Computed values

1. spinel LiTi2O4 in #227: r2SCAN+D3 net magnetic moment per formula unit 0.58 μB
2. Co4 Ni1 Pd3 in #21: r2SCAN (remark: another spin order may be lower) magnetic moment 9.59 μB per formula unit
3. O4 Ti1 Zn2 in #95: HSE06 total spin moment 0.00 μB per formula unit
4. Ca4 Si2 Sr1 in #11: r2SCAN (remark: the magnetic order is undecided) net magnetic moment 0.40 μB/formula unit
5. Nb1 O3 Rb1 in #99: r2SCAN+U net moment 0.00 μB/formula unit
6. AgIn2AsSe2 in I-4m2: r2SCAN+rVV10 total magnetic moment per formula unit 0.00 μB
7. Ag8Fe in I4/mmm: PBEsol+SOC (remark: not the ground state) magnetic moment 2.94 μB/formula unit
8. Co1 Fe6 Pt1 in #123: LDA net magnetic moment per formula unit 17.36 μB
9. Au1 La2 Si2 Zn1 in #187: r2SCAN total magnetic moment 0.30 μB per formula unit
10. Al8As7P in F-43m: HSE06 net moment 0.00 μB per formula unit
11. Se4 V1 Zr1 in #10: HISS magnetic moment 1.28 μB per formula unit
12. BiB3O6 in Pca21: HSE06 magnetic moment per formula unit 0.00 μB